## BaMn(PO4)F2 (No. 14)
r2SCAN+U results
C11: 135 GPa
C12: 47.3 GPa
C13: 89.3 GPa
C22: 111 GPa
C23: 57.4 GPa
C33: 123 GPa

## Mg3WN4 (No. 31)
r²SCAN results
C44: 68.7 GPa
C55: 73.5 GPa
C66: 60.7 GPa

## Zr2InB2 (Cmmm)
r²SCAN results
C11: 340 GPa
C12: 80.6 GPa
C13: 49.5 GPa
C22: 107 GPa
C23: 101 GPa
C33: 251 GPa

## Na2SrP4O12 (No. 125)
r²SCAN results
C11: 119 GPa
C12: 42.7 GPa
C13: 37.5 GPa
C33: 92.0 GPa
C44: 38.4 GPa
C66: 50.3 GPa

## Ba5Bi2P (C2/c)
r2SCAN+rVV10 results
C46: 1.8 GPa

## Ca3SbBO3 (P63/mmc)
r²SCAN results
C11: 152 GPa
C12: 43.3 GPa
C13: 29.1 GPa
C33: 106 GPa
C44: 37.6 GPa

## TaS5 (No. 11)
r2SCAN+rVV10 results
C46: -0.3 GPa

## Pd2Pt3Ag (No. 164)
r²SCAN results
C11: 335 GPa
C12: 158 GPa
C13: 151 GPa
C33: 295 GPa
C44: 39.3 GPa
C14: -13.3 GPa

## Zr13Ti2 (No. 2)
r²SCAN results
C24: 6.8 GPa
C25: 8.1 GPa
C26: 7.4 GPa
C34: -3.2 GPa
C35: -2.3 GPa
C36: 0.5 GPa

## Ga2S3 (No. 8)
r2SCAN+rVV10 and r2SCAN results
C44: 14.9 GPa
C55: 14.7 GPa
C66: 27.6 GPa
C15: -1.7 GPa
C25: -2.4 GPa
C35: 6.4 GPa

## Y2AlSb (No. 38)
r2SCAN+rVV10 results
C11: 132 GPa
C12: 64.6 GPa
C13: 24.8 GPa
C22: 120 GPa
C23: 36.2 GPa
C33: 165 GPa

## Mn5FeCo6 (No. 65)
r²SCAN results
C44: 132 GPa
C55: 134 GPa
C66: 89.2 GPa

## YHf2Pd9 (No. 123)
r²SCAN results
C11: 262 GPa
C12: 129 GPa
C13: 128 GPa
C33: 257 GPa
C44: 96.9 GPa
C66: 102 GPa

## Ti8Ge2Sb (No. 12)
r²SCAN results
C44: 69.9 GPa
C55: 48.9 GPa
C66: 81.5 GPa
C15: -2.5 GPa
C25: 27.6 GPa
C35: -17.0 GPa

## Ta8NbMo2 (No. 12)
r²SCAN results
C46: -7.8 GPa

## LaYPt2Si2 (No. 164)
r²SCAN results
C11: 206 GPa
C12: 121 GPa
C13: 84.1 GPa
C33: 122 GPa
C44: 43.0 GPa
C14: 4.0 GPa

## Rb(H2SeO3)(HSeO3) (No. 19)
r²SCAN results
C11: 33.5 GPa
C12: 13.1 GPa
C13: 13.6 GPa
C22: 24.1 GPa
C23: 12.5 GPa
C33: 35.6 GPa

## Mg2MnGa3 (Cmcm)
r²SCAN results
C44: 46.2 GPa
C55: 33.5 GPa
C66: 39.3 GPa

## HfAg4 (No. 87)
r²SCAN results
C16: -2.1 GPa

## Zr3TiSe8 (No. 166)
r2SCAN+rVV10 results
C11: 116 GPa
C12: 25.4 GPa
C13: 9.7 GPa
C33: 34.6 GPa
C44: 3.9 GPa
C14: 0.9 GPa

## La8AuIn2 (No. 12)
r²SCAN results
C11: 50.0 GPa
C12: 27.6 GPa
C13: 26.2 GPa
C22: 71.9 GPa
C23: 33.0 GPa
C33: 62.4 GPa

## Fe3NiSi4 (No. 146)
r²SCAN results
C15: -1.9 GPa

## TiSnTe6 (No. 12)
r2SCAN+rVV10 results
C11: 29.0 GPa
C12: 11.3 GPa
C13: 12.3 GPa
C22: 86.2 GPa
C23: 17.0 GPa
C33: 45.7 GPa

## V4W3 (No. 139)
r²SCAN results
C11: 382 GPa
C12: 164 GPa
C13: 184 GPa
C33: 360 GPa
C44: 20.4 GPa
C66: 47.2 GPa

## MgNiAl (No. 74)
r²SCAN results
C44: 78.0 GPa
C55: 75.8 GPa
C66: 59.0 GPa

## Mg6AgSn (No. 123)
r²SCAN results
C11: 80.3 GPa
C12: 31.0 GPa
C13: 35.0 GPa
C33: 78.4 GPa
C44: 26.2 GPa
C66: 27.6 GPa

## SrCaAuN (Cmcm)
r²SCAN results
C11: 104 GPa
C12: 31.2 GPa
C13: 36.1 GPa
C22: 80.0 GPa
C23: 44.7 GPa
C33: 114 GPa

## Y2NiRhAl4 (Amm2)
r²SCAN results
C11: 164 GPa
C12: 87.9 GPa
C13: 57.9 GPa
C22: 181 GPa
C23: 68.4 GPa
C33: 122 GPa

## NiRu5Al6 (No. 71)
r²SCAN results
C11: 372 GPa
C12: 152 GPa
C13: 110 GPa
C22: 324 GPa
C23: 159 GPa
C33: 366 GPa

## Ag2Mg2TeO6 (No. 12)
r²SCAN results
C46: -0.4 GPa

## Mg4RhCu (No. 97)
r²SCAN results
C11: 101 GPa
C12: 62.9 GPa
C13: 40.3 GPa
C33: 124 GPa
C44: 37.9 GPa
C66: 54.6 GPa

## CaLaFeSbO6 (No. 1)
r2SCAN+U results
C24: 4.1 GPa
C25: 10.2 GPa
C26: 9.4 GPa
C34: -1.4 GPa
C35: -10.8 GPa
C36: 5.4 GPa